Compound  Symmetry  Case  Theory  Remark  Result
tetragonal Cu2O2Sr  No. 141  -  TM  -  average volume per atom 14.3 Å³ per atom
triclinic C18H18FNO  No. 2  -  r2SCAN+rVV10  -  heat of formation -0.14 eV/atom
monoclinic Al2F12Pb3  No. 14  -  DFT-r2SCAN  -  effective hole mass along a direction 3° from the a axis 16 mₑ; mh* along b 31 mₑ; hole effective mass at 3° from the normal to the ab plane 48 mₑ
triclinic C10H14CdN4O4  No. 2  -  r2SCAN and r2SCAN+rVV10  -  ε(0) 4.1
tetragonal AlMgSc2  No. 123  -  DFT-r2SCAN  -  magnetization M 0.00 μB per atom
monoclinic Au4Sc3Si2  No. 12  -  DFT-r2SCAN  -  elastic constant C44 51.2 GPa; elastic constant C55 61.0 GPa; elastic constant C66 50.4 GPa; elastic constant C15 -23.3 GPa; elastic constant C25 -28.1 GPa; elastic constant C35 -25.1 GPa
orthorhombic CaMgP2Sr  No. 36  -  r2SCAN+rVV10  -  convex hull distance ΔE_hull 0.0 meV atom⁻¹; atomization energy per atom 3.89 eV/atom; mass density 2.89 g cm⁻³
monoclinic CrSiF6·4H2O  No. 14  -  r2SCAN+U+rVV10  without LO-TO splitting  highest optical phonon frequency at Γ 3644 cm^-1
NbPtCu  P-6m2  -  DFT-PBEsol  -  min. optical phonon freq. at Γ (imag. as negative) 80.51 cm^-1; phonon-induced electrical resistivity parallel to the basal plane at room temperature 22.82 μΩ cm; ρph(300 K) along c 19.70 μΩ cm; λ 0.689; 300 K electron mean free path 4.054 nm
monoclinic I4MgSr  No. 10  -  r2SCAN+rVV10  -  average volume per atom 39.7 Å³ per atom
orthorhombic BIr  No. 63  -  DFT-r2SCAN  -  unscreened Drude ħω_p 3.68 eV; smallest eigenvalue of the unscreened plasma frequency tensor 2.87 eV; solar absorptance of an opaque sample 54 %; visible light transmittance of a 10 nm film 23 %; width of the photon-energy range with hyperbolic dispersion 0.00 eV; mean imaginary part of the interband dielectric function from 800 to 2500 nm 7.4
monoclinic Al3Rh7  No. 12  -  DFT-r2SCAN  -  average volume per atom 13.6 Å³ per atom
orthorhombic MnZr5  No. 65  -  DFT-r2SCAN  -  heat of formation 0.07 eV/atom
tetragonal As4Ga2SiZn  No. 121  In-on-Ga substitution, 1 out of 10  DFT-PBEsol  -  substitution energy 0.39 eV
tetragonal MgSc2Zr  No. 123  -  SevenNet-l3i5 (machine-learned potential)  doubtful: it relaxed to a cell whose proportions differ from the given one's by over 8%  elastic tensor component C44 21.81 GPa; ν (Hill average) 0.333; longitudinal wave speed cL in a polycrystal 4.388 km/s; isotropic aggregate VS 2.197 km/s; elastic-constant Debye temperature TD 251.6 K
SnBi2HfO6  R3  -  DFT-HSE06  -  average volume per atom 15.2 Å³ per atom
monoclinic P2RbS7Sn  No. 5  -  DFT-HSE06  -  largest absolute integrated magnetization in any Sn atomic sphere 0.20 μB
MgIn2Cl4  C2/m  -  DFT-PBEsol  -  heat of formation -1.28 eV/atom
Y3PdAl2  P4/mmm  -  DFT-r2SCAN  -  absolute value of the nuclear quadrupole coupling constant of aluminum 0.960 MHz; Al NQR frequency ν_NQR (highest line) 0.288 MHz
monoclinic InSe2  No. 12  -  HSE06+D3(BJ)  -  average volume per atom 24.8 Å³ per atom
Ge/AlP0.125As0.875 on a (110) Ge substrate  -  -  HSE06 with spin–orbit coupling  this method failed a lab check: barrier for electrons  conduction band offset ΔEc (positive if lower in Ge) -0.0393 eV
orthorhombic Au3La4Zn  No. 25  -  DFT-r2SCAN  -  modulus of rigidity 14.9 GPa; Young's modulus (Y) 41.3 GPa; Poisson's ratio ν 0.39; mass density 9.08 g cm⁻³; B 62.2 GPa; elastic anisotropy (universal index) 3.5
tetragonal GeMoZr  No. 139  -  DFT-PBEsol  -  compression modulus 171 GPa
orthorhombic InV2Zn5  No. 21  -  v2-sregTM  -  density of electronic states g(E) within roughly 0.2 eV on either side of the Fermi level 0.406 states/eV per atom; spin polarization near EF -87.11 %; max. atomic spin moment ms 2.047 μB
zinc-blende Si0.5Ge0.5  -  Ge vacancy defect adjacent to a Ge vacancy defect, ordered arrangement of the alloy atoms  DFT-HSE06  v_Ge–v_Ge(-1) can rearrange into a lower defect; v_Ge–v_Ge(-2) can rearrange into a lower defect; a lower state of v_Ge–v_Ge(-2) may be missing  (2-/1-) level relative to the valence band maximum 0.62 eV; (2-/1-) level's depth below the conduction band minimum 0.48 eV
monoclinic Al9Rh3Sc2  No. 15  -  DFT-r2SCAN  -  mean Bader basin volume V_Bader of Sc 11.9 Å^3; mean Bader basin volume V_Bader of Rh 35.0 Å^3; mean Bader basin volume V_Bader of Al 10.3 Å^3
hexagonal Al3Fe2Ti3  No. 189  -  DFT-r2SCAN  -  average volume per atom 15.0 Å³ per atom
tetragonal Ag2AuIn  No. 139  -  DFT-r2SCAN  metallic, and in good metals electrons carry most of the heat  electronic part of the thermal conductivity at room temperature derived from the electrical resistivity via the W–F law 110 W/(m·K); bulk modulus divided by modulus of rigidity 4.53; longitudinal sound velocity 3.33 km/s; transverse wave speed cT 1.37 km/s; average acoustic velocity 1.56 km/s; ΘD 176 K; minimum phonon thermal conductivity 0.49 W/(m·K)
PtGe(101) (Pnma)/SrS2(112) (I4/mcm)  -  -  r2SCAN+rVV10 with HSE06 band edges  this method failed a lab check: a barrier's change between two metals on one substrate  Schottky barrier height for electrons 1.58 eV; Schottky barrier height for holes 0.80 eV
Fe2VO3(PO4)  Cm  -  DFT-HSE06  -  ion-clamped dielectric constant 4.24; index of refraction 2.06; refractive index anisotropy (Δn) 0.157; R (below Eg) 0.120; electronic polarizability 15.8 Å³ per formula unit
tetragonal ordered Hf0.5Ti0.5Au  No. 99  at 7.5 gigapascals  r2SCAN+SOC  -  average volume per atom 17.2 Å³ per atom
tetragonal ordered Zr2Sn0.5Ge0.5  No. 124  -  DFT-r2SCAN  -  mean imaginary part of the interband dielectric function from 800 to 2500 nm 30